[HSE06] monoclinic HfO2 (space group P2_1/c, No. 14), S_{O}–Sr_{Hf}: binding energy (positive if they attract) (Fermi level at mid-gap) = 0.51 eV, binding energy (positive if they attract) (Fermi level at the conduction band's bottom) = 0.39 eV